Simulation summary

[DFT-r2SCAN] rhombohedral HfSi5C6 in R3, no. 146: unit cell volume (hexagonal axes, Z = 3) = 400.6 Å³, volume per atom = 11.13 Å³
[PET-MAD-S 1.6 (machine-learned potential)] CaLaAsS in R3m: unit cell volume (hexagonal axes) = 321.8 Å³, number of atoms in the cell = 12, volume per atom = 26.82 Å³